- Ba2LaTaO6 in R-3: PBEsol cell volume (hexagonal axes) 475.7 Å³, number of atoms in the cell 30